Ir$_2$CoAl intermetallic [P3m1] by LDA → density of electronic states g(E) within roughly 0.2 eV on either side of the Fermi level 1.092 states/eV per atom, average electron speed at the Fermi level 2.732 10⁵ m/s, near-E$_F$ spin polarization -0.31 %, maximum local spin moment 0.589 μ_B
Mn2Zn6Ga [Fmmm] by r2SCAN → smallest zinc–zinc separation d$_{min}$ 2.63 Å, closest Mn–Ga contact distance 2.67 Å
ordered HfSb$_{0.5}$As$_{0.5}$ [P6$_3$/mmc] by r2SCAN → mean imaginary part of the interband dielectric function from 800 to 2500 nm 34
Ni$_{12}$In$_2$AlGa intermetallic [I4/mmm] by r2SCAN → magnetic moment per atom 0.2 Bohr magnetons per atom
La$_2$AsO$_2$ [I4/mmm] by r2SCAN → plasma frequency ω$_p$ 3.64 eV, root-mean-square Fermi velocity 7.18 ×10⁵ m/s, electrical resistivity times electron MFP 26.6 ×10⁻¹⁶ Ω m², minimum plasma energy ħω_p 0.18 eV, ħω_p (max) 4.46 eV, resistivity × MFP along the best axis 17.7 ×10⁻¹⁶ Ω m²
UPdGe [Pnma] by r2SCAN → bulk modulus 102 GPa
strontium bismuth fluoride (Sr$_2$BiF) [Cmce] by r2SCAN with spin–orbit coupling → valence-band spin-splitting energy 0.00 meV, VB spin-splitting coefficient α 0.00 eV Å, conduction-band spin splitting 0.00 meV, linear spin-splitting coefficient of the conduction band 0.00 eV Å
calcium copper phosphide (Ca$_2$CuP) [P2$_1$/m] by r2SCAN → 3d-projected electron count per Cu site in the occupied bands 9.8, band center ε_3d − E$_{VBM}$ of occupied Cu states -3.02 eV, 3p-projected electron count per P site in the occupied bands 4.8, band center ε_3p − E$_{VBM}$ of occupied P states -2.92 eV
CuPS4 [C2/c] by r2SCAN+rVV10 and r2SCAN → hole Fröhlich parameter α$_h$ 0.774, hole polaron binding energy 32 meV, average ħω_LO 40 meV
Hf$_4$S$_2$Se$_5$Te [P3m1] by rev-vdW-DF2 → average volume per atom 25 A^3/atom
SrSnO$_3$ (strontium stannate) [Cmcm], Pb$_{Sn}$, substitution level 1/6 by r2SCAN+rVV10 (remark: doubtful: it includes the strain energy of another functional's geometry) → energy of substitution 2.7 eV
brownmillerite-type Co$_2$Sr$_2$O$_5$ [Ima2] by rVV10 → ΔE$_f$ -2.0 eV per atom
Ca4AsP11 [P1], +1% biaxial strain in the (100) plane by PBEsol (remark: doubtful) → average high-frequency dielectric constant 12.19, long-wavelength refractive index n$_∞$ averaged over polarisation directions 3.491
CuC4ONH7Cl [C2/m] by r2SCAN+rVV10 → average Bader charge of N -1.08 e, average Bader charge of H 0.04 e, average Bader charge of Cu 0.75 e, average Bader charge of C 0.47 e, average Bader charge of O -1.19 e, average Bader charge of Cl -0.67 e
francium thallium lanthanum chloride (Fr$_2$TlLaCl$_6$) [Fm$\bar{3}$m] by r2SCAN+rVV10 shifted to the HSE06 gap → lowest photon energy with direct absorption coefficient α$_{dir}$ ≥ 10 μm⁻¹ 5.23 eV, 589 nm absorption coefficient due to k-conserving transitions 0.00 per μm, ideal PCE at 0.5 μm absorber thickness (direct transitions only) 0.0 %
Ta$_6$Nb$_5$Ir intermetallic [Immm] by r2SCAN → ΔE$_f$ -0.2 eV per atom
NbMnCoAl intermetallic [F$\bar{4}$3m] by r2SCAN → electron effective mass for density of states calculations 3.4 mₑ, conduction-band effective DOS at 300 K 1.6e+20 cm⁻³, energy difference between the first and second conduction bands 0.04 eV, m$_h$* 0.80 mₑ, DOS effective mass m*$_{DOS}$ (holes) 2.4 mₑ, effective density of states for holes at T = 300 K 9.6e+19 cm⁻³
WFe2Pt [I-4m2] by r2SCAN → 5d-projected electron count per W site in the occupied bands 5.0, mean energy of the filled tungsten 5d states measured from the Fermi level -3.37 eV, 3d-projected electron count per Fe site in the occupied bands 6.7, mean energy of the filled iron 3d states measured from the Fermi level -2.74 eV, 5d-projected electron count per Pt site in the occupied bands 8.8, mean energy of the filled platinum 5d states measured from the Fermi level -4.74 eV
Mo$_4$Co$_5$Na$_2$O$_{16}$Cl$_4$ [P$\bar{1}$] by HSE06 → computed smallest valence-to-conduction band separation at the same k-point 3.52 eV
manganese tin oxide (Mn$_2$Sn$_3$O$_8$) [C2/m] by r2SCAN+U → hole mass along the b-axis 0.93 mₑ, hole effective mass along [100] 4.1 mₑ
titanium niobium carbide (Ti$_3$Nb$_2$C$_4$) [C2/m] by vdW-DF-cx → density of electronic states g(E) within roughly 0.2 eV on either side of the Fermi level 0.362 states/eV per atom
MoPd$_3$Pt$_3$ intermetallic [P6$_3$/m] by r2SCAN → imaginary part of the interband dielectric function at 0.5 eV 133, imaginary part of the interband dielectric function at 0.75 eV 126, imaginary part of the interband dielectric function at 1 eV 87, imaginary part of the interband dielectric function at 1.25 eV 60, imaginary part of the interband dielectric function at 1.5 eV 50, imaginary part of the interband dielectric function at 2 eV 34
InSe(0001) [R3m] on TaBO$_4$(110) [I4$_1$/amd] by r2SCAN+rVV10 with HSE06 band edges → ΔE$_v$ (InSe relative to TaBO$_4$) 3.81 eV, ΔE$_c$ (InSe relative to TaBO$_4$) -0.36 eV
copper mercury oxide (Cu$_2$HgO$_4$) [I4$_1$/a], F$_{O}$ by r2SCAN with HSE06 band edges (remark: further charges may be stable) → trap level E$_t$ − E$_v$ (+1/0) 1.19 eV